Simulation summary

crystal, symmetry, functional, remark, magnetic moment per formula unit [μB]
C12H18Fe3N4O18, "P-1, #2", r²SCAN+U+rVV10, -, 4.00
LaGdS2, "R-3m, #166", r²SCAN, -, 0.00
InNbS2, P-6m2, r²SCAN, -, 0.00
LiHoCdP2, "P2/m, #10", r²SCAN, 4f moments left out, 0.00